Calculated properties

Calculations on Zr₂GeTe (R3m) with r²SCAN, from the Fermi surface yield a mean plasma frequency of 0.96 eV.